MS1 run on BGa4P5 (space group R3m) finished: unit cell volume (hexagonal axes, 30 atoms) = 557.1 Å³
PBE run on InGaPAs (space group Pmm2) finished: conventional cell volume = 100.1 Å³, number of formula units Z = 1
PBEsol run on C6Hf5Ta (space group C2/m) finished: unit cell volume (24 atoms) = 287.2 Å³, volume per atom = 11.97 Å³
r2SCAN run on OPScZn (space group R-3m) finished: conventional cell volume (hexagonal axes, Z = 6) = 351.8 Å³, volume per atom = 14.66 Å³
PET-OMat-S+D3(BJ) (machine-learned potential) run on stannite copper cadmium germanium sulfide finished: volume of the unit cell = 311.4 Å³, number of formula units Z = 2
PBE+U run on AsFeO4Rb (space group Pna2_1) finished: unit cell volume = 511.0 Å³, number of atoms in the cell = 28, volume per atom = 18.25 Å³
PBEsol run on Co2Ge2TaTi (space group P4mm) finished: unit cell volume (Z = 1) = 82.19 Å³
PET-MAD-S 1.6 (machine-learned potential) run on Au2CaCd (space group Fm-3m) finished: volume of the unit cell (16 atoms) = 340.2 Å³
rev-vdW-DF2 run on GeS2Se2Sn (space group P3m1) finished: cell volume V = 275.5 Å³, number of formula units Z = 2, volume per atom = 22.96 Å³
r2SCAN run on CsORb (space group R-3m) finished: conventional cell volume (hexagonal axes) = 567.5 Å³, number of atoms in the cell = 18
PBEsol run on LaCo2As2 (space group I4/mmm) finished: unit cell volume = 166.6 Å³, number of atoms in the cell = 10
PBEsol run on La2P2RhRu3Si2 (space group C2) finished: unit cell volume (20 atoms) = 338.0 Å³, volume per atom = 16.90 Å³